Computed values

HSE06 predicts that monoclinic C5H6FN3O3 in P21/m, no. 11 has a calculated E_gap of 4.4 eV. r2SCAN+U predicts that monoclinic VGa2ZnO6 in C2/c, no. 15 has a calculated E_gap of 1.4 eV. HSE06 gives triclinic Al3Ca3N5 in P-1, no. 2 a calculated E_gap of 3.8 eV. HISS gives TiIrCu4 in F-43m (+2.4% biaxial strain in the (001) plane) a calculated E_gap of 0.0 eV. r2SCAN gives monoclinic potassium heptafluoroprotactinate(V) in C2/c, no. 15 a calculated E_gap of 4.6 eV. mBEEF gives PtVMoS6 in Cm (at 4 GPa) a calculated E_gap of 0.0 eV. HSE06 predicts that triclinic GdSb17As6TeS35 in P1, no. 1 has a calculated E_gap of 1.7 eV. HSE06 gives tetragonal AgCsH2 in I-42d, no. 122 a calculated E_gap of 3.5 eV.